Simulation summary

## AlCr3VTe8 (aluminum chromium vanadium telluride) (#160)
r2SCAN+rVV10 results
volume of the unit cell (hexagonal axes): 1048 Å³
number of formula units Z: 3

## Pt2ZrSe4 (platinum zirconium selenide) (#11)
r2SCAN+rVV10 results
volume of the unit cell (Z = 10): 1539 Å³